monoclinic Fe3O3(OH)2 (P21/m, monoclinic), element: Fe | r2SCAN, contact part | contact hyperfine field at Fe: 27.5 T